formula; space group; method; remark; result
ordered MgI1.25Br0.75; Cm; PET-OMAD-S+D3(BJ) (machine-learned potential); -; "cell volume V 693.0 Å³; number of atoms in the cell 24"
K2PdH5; I4/mmm; r2SCAN+rVV10; -; "cell volume V 501.8 Å³; number of formula units Z 4; volume per atom 15.68 Å³"
RbAuI2; P63/mmc; GGA-PBEsol; -; "cell volume V 475.6 Å³; number of atoms in the cell 8"
skutterudite Co2Ge3Te3; R-3; r²SCAN; -; cell volume V (hexagonal axes, Z = 12) 1988 Å³
YAu6Al; C2/m; GGA-PBEsol; -; cell volume V (Z = 2) 284.4 Å³
MgWO4; I41/a; PET-OMat-S (machine-learned potential); -; "cell volume V 272.8 Å³; number of formula units Z 4; volume per atom 11.36 Å³"
KBaAsO4; Pnma; r²SCAN; -; "cell volume V (Z = 4) 472.6 Å³; volume per atom 16.88 Å³"
Ti2CuB2; Cmmm; r²SCAN; -; cell volume V (10 atoms) 107.6 Å³
SrRhCd; P21/c; r²SCAN; -; "cell volume V 292.0 Å³; number of formula units Z 4"
In2CaGe; Fm-3m; PET-OMAD-S (machine-learned potential); -; "cell volume V 394.7 Å³; number of formula units Z 4; volume per atom 24.67 Å³"
Cd2Hg2STe3; R3m; r²SCAN; -; "cell volume V (hexagonal axes) 791.5 Å³; number of formula units Z 3"
C10H6S2; P-1; PET-OMat-S+D3(BJ) (machine-learned potential); -; cell volume V (36 atoms) 408.8 Å³
ordered W0.2Mo0.8; I4/m; EAM (force field); -; cell volume V (10 atoms) 157.2 Å³
W3Ir2Ni; P4/mmm; GGA-PBEsol; -; "cell volume V 84.98 Å³; number of atoms in the cell 6"
HfV3In2C2; P3m1; r2SCAN+rVV10; -; "cell volume V 113.5 Å³; number of atoms in the cell 8"
ordered Ga0.875Al0.125N; P3m1; GFN1-xTB (tight binding); -; cell volume V (16 atoms) 206.1 Å³
CuSc2O; R3m; r2SCAN+rVV10; -; "cell volume V (hexagonal axes) 173.0 Å³; number of formula units Z 3; volume per atom 14.42 Å³"
Lu2ZnSb; Amm2; LDA; -; "cell volume V (Z = 2) 177.8 Å³; volume per atom 22.23 Å³"
ordered MgSn0.5Ge0.5O3; C2/m; r²SCAN; -; cell volume V (20 atoms) 199.8 Å³
Sr3MgSi8; R32; SevenNet-0 (machine-learned potential); doubtful: it relaxed to a cell whose proportions differ from the given one's by over 8%; "cell volume V (hexagonal axes, 36 atoms) 811.3 Å³; volume per atom 22.54 Å³"
YRhGe2; Immm; r²SCAN; -; cell volume V (32 atoms) 601.9 Å³
Rb2(N3)Br; R-3m; r²SCAN; -; cell volume V (hexagonal axes, 18 atoms) 536.9 Å³
Zr2NbMo3; R-3m; PET-OMAD-S (machine-learned potential); -; cell volume V (hexagonal axes, 18 atoms) 328.0 Å³
Ti2NbSn; Ama2; r2SCAN+D3(BJ); -; "cell volume V (Z = 4) 284.5 Å³; volume per atom 17.78 Å³"
SrAuAl3; I4mm; LDA; -; cell volume V (10 atoms) 205.2 Å³
Pb6SiO8; F-43m; optB86b-vdW+U; -; "cell volume V (60 atoms) 1188 Å³; volume per atom 19.80 Å³"
Cu3Au-type Pt3In; -; r²SCAN; -; "cell volume V 64.68 Å³; number of formula units Z 1; volume per atom 16.17 Å³"
Y5Co2Te2; Cmcm; r²SCAN; -; "cell volume V 908.3 Å³; number of atoms in the cell 36"
Nb14CrB30; P6/mmm; r²SCAN; -; "cell volume V 413.1 Å³; number of atoms in the cell 45; volume per atom 9.180 Å³"
GeSiCSn; P3m1; rev-vdW-DF2; -; cell volume V (4 atoms) 69.77 Å³
Rb2MnPtF6; I4/mmm; r2SCAN+U; -; "cell volume V 344.4 Å³; number of atoms in the cell 20"
Ba2CuSe3; P-6; GGA-PBE; -; "cell volume V 243.0 Å³; number of formula units Z 1; volume per atom 40.51 Å³"